Simulation summary

PET-MAD-S 1.6 (machine-learned potential) predicts that orthorhombic Ag₃Al (Cmmm, orthorhombic) has a lowest ω_opt(Γ) (< 0 if imaginary) of 27.88 cm⁻¹.
r2SCAN with spin–orbit coupling predicts that rhombohedral Nb₃Fe₈Ga (R3m, rhombohedral) has a spin-only magnetisation of 1.16 T.
r2SCAN gives CoGeS (P21) an E_f of -0.4 eV atom⁻¹.
r2SCAN gives rhombohedral Cd₂Zn₃SSe₄ (R3m, rhombohedral) (-3% biaxial strain in the (11-20) plane) a computed direct band gap of 1.344 eV.
r2SCAN predicts that monoclinic Zr₂Se (C2/m, monoclinic) has a real part of the dielectric function at 633 nm of -0.08 and an imaginary dielectric function ε2(633 nm) of 16.
r2SCAN+rVV10 predicts that monoclinic RbAsCl₄ (P2₁/c, monoclinic) has a ρ of 2.74 g cm⁻³, an energy above the lowest-energy combination of other phases of 50 meV atom⁻¹ and a cohesion energy of 2.87 eV atom⁻¹.
r2SCAN with HSE06 band edges predicts that antisite Ag on the Bi sublattice in tetragonal AgBiCr₂O₈ (I-4, tetragonal) (remark: further charges may be stable; By its imaginary polar vibration the perfect crystal would distort at 0 K, and these numbers are for the undistorted form) has a number of unpaired electrons per defect of charge 0 of 0.00, a number of unpaired electrons per defect of charge -1 of 1 and a number of unpaired electrons per defect of charge -2 of 0.00.
PBEsol+DMFT predicts that cubic Mn₄Rh₄Co₃IrSi₄ (P-43m, cubic) has a maximum PM-phase persistent d-shell moment of 3.663 μB and a largest instantaneous d-shell moment m_inst of 3.801 μB.
r2SCAN+U gives trigonal AcFeSbO₆ (P-31c, trigonal) an effective density of states for holes at T = 300 K of 6.6e+19 cm⁻³, a VB1–VB2 splitting in the spin channel of the VBM of 0.11 eV and a depth of the opposite-spin valence-band top below the VBM of 0.94 eV.
r2SCAN predicts that rhombohedral Li₂CdZnP₂ (R3m, rhombohedral) has a lattice constant a of 4.172 angstrom, a c-axis length of 20.51 angstrom, a ρ of 4.087 g cm⁻³ and an average nearest-neighbor distance of 2.498 angstrom.
HSE06 gives monoclinic Cu₂CoF₉ (C2/m, monoclinic) a maximum absolute local magnetic moment on Co (atomic-sphere integration) of 3.15 μB and a maximum absolute local magnetic moment on Cu (atomic-sphere integration) of 1.28 μB.
r2SCAN gives rhombohedral Sc₄CuAg₂Al (R-3m, rhombohedral) (remark: metallic, and in good metals electrons carry most of the heat) a B/G of 2.43, a longitudinal sound velocity vL of 5.10 km s⁻¹, a shear-wave speed cs of 2.63 km s⁻¹, an average sound velocity of 2.94 km s⁻¹, a Debye temperature of 328 K and a minimum lattice thermal conductivity κ_min of 0.81 W/m-K.
r2SCAN with HSE06 band edges gives a Sr vacancy in monoclinic SrB₂S₄ (P2₁/c, monoclinic) an E(+2/0) - E_VBM of 0.51 eV, an E_CBM - E(+2/0) of 3.31 eV, an E(-1/-2) - E_VBM of 1.09 eV and an E_CBM - E(-1/-2) of 2.73 eV.
r2SCAN with HSE06 band edges predicts that F vacancy in AgSO3F (P21) (site 2a at 0.24 0.76 0.62) has a number of unpaired electrons per defect of charge +1 of 0.00, a number of unpaired electrons per defect of charge 0 of 1 and a number of unpaired electrons per defect of charge -1 of 0.00.
r2SCAN predicts that tetragonal Sc₂ZrCu (110) (P4/mmm, tetragonal) (terminated by Sc₂ZrCu over Sc₂ZrCu) has a surface energy of 1.4 J m-2.
r2SCAN+rVV10 gives monoclinic C₃H₃NOS₂ (P2₁/c, monoclinic) a bulk modulus B of 14 GPa.
r2SCAN predicts that rhombohedral Cu₃Pd₁₃S₇ (R3m, rhombohedral) has a copper 3d occupation number per atom of 9.7, a Cu 3d-band center vs. EF (occupied states) of -2.43 eV, a palladium 4d occupation number per atom of 9.2, a Pd 4d-band center vs. EF (occupied states) of -2.84 eV, a sulfur 3p occupation number per atom of 4.5 and a S 3p-band center vs. EF (occupied states) of -4.94 eV.
PBEsol gives rhombohedral Rh₄Sb₄SeS₃ (R3, rhombohedral) (remark: doubtful) an electron band mass of 1.32 mₑ.
r2SCAN gives Ca2Ga2O5 (Ima2) an electron band mass of 0.34 mₑ.
PET-OMat-S (machine-learned potential) predicts that trigonal Sr₂Zn₃ (P-3m1, trigonal) has a G_Hill of 8.08 GPa, a polycrystalline Young's modulus (Hill) of 21.85 GPa, a C11 of 47.43 GPa, a C12 of 25.41 GPa, a C13 of 13.91 GPa and a C33 of 30.76 GPa.
r2SCAN gives Heusler Rh₂MnGe a modulus of elasticity in shear of 65 GPa and a modulus of elasticity in tension of 178 GPa.
r2SCAN+rVV10 gives SrMg(100) (Pm-3m) on a Cu₂ZnSnSe₄(100) (I-4) substrate (remark: this method failed a lab check: work of separation) a work of separation of 2.99 J m-2.
r2SCAN predicts that monoclinic Ag₂RhF₆ (P2₁/c, monoclinic) has a net magnetic moment μ of 0.1 μB per atom.
r2SCAN with HSE06 band edges gives a native F interstitial in orthorhombic Li₃AlF₆ (Pna2₁, orthorhombic) a no-phonon line energy for electron trapping by the defect in charge state 0 of 7.76 eV, a relaxation energy for electron capture in charge state 0 of 3.45 eV, an emission maximum assuming radiative electron capture by a center of charge 0 of 4.31 eV and an emission linewidth at 300 K for electron capture by the 0 charge state of 1.16 eV.
r2SCAN with HSE06 band edges predicts that a Se vacancy in hexagonal Cs₃B₆H₁₂Se₄Br (P6₃mc, hexagonal) (site 2b at 1/3 2/3 0.28) (remark: further charges may be stable) has an E(+1/0) - E_VBM of 0.35 eV and an E_CBM - E(+1/0) of 5.27 eV.
PBEsol gives the (001) surface of VAgAl (P4/nmm) an E_vac − EF of 4.6 eV.
r2SCAN with spin–orbit coupling gives p-type carriers in monoclinic Sr₈PtSi₂O₁₄ (C2, monoclinic) (remark: The holes are so heavy that they may hop rather than move in bands, which the calculation assumes) a maximum power factor per unit relaxation time (PF/τ) at 300 K of 4.0 ×10¹⁰ W/(m K² s), a maximum power factor per unit relaxation time (PF/τ) at 600 K of 3.0 ×10¹⁰ W/(m K² s) and a maximum power factor per unit relaxation time (PF/τ) at 900 K of 2.2 ×10¹⁰ W/(m K² s).
r2SCAN+rVV10 predicts that monoclinic Na₄MgBr₆ (Cc, monoclinic) has a nearest-neighbour Mg–Br distance of 2.46 angstrom and a nearest-neighbour Na–Br distance of 2.75 angstrom.
r2SCAN with HSE06 band edges gives interstitial Na in Na2PtSe2 (Cmc21) (in the growth that favours it most) an E_f(q = +1, EF = E_VBM) of 0.46 eV and an E_f(q = 0, EF = E_VBM) of 2.23 eV.
r2SCAN gives orthorhombic CaPdSb (Pnma, orthorhombic) a lightness (L*) of 64, a CIELAB a* (+ red, − green) of -5, a CIELAB b* (+ yellow, − blue) of -8 and a metric chroma C*ab of 10.
r2SCAN gives tetragonal RhAuAl₂ (P4/mmm, tetragonal) an unscreened plasma energy of the conduction electrons of 6.92 eV, a smallest eigenvalue of the unscreened plasma frequency tensor of 6.53 eV, a lowest plasmon excitation energy of 17.63 eV, a LSPR quality factor −ε′/ε″ (λ = 633 nm) of 0.43, a solar absorptance αs (opaque) of 32 % and a fraction of daylight transmitted by a 10-nm-thick film of 35 %.
r2SCAN with spin–orbit coupling gives orthorhombic SiP (Cmc2₁, orthorhombic) a relaxation-time-normalized electrical conductivity of the undoped crystal at 900 K of 0.0019 ×10¹⁸ per Ω m s.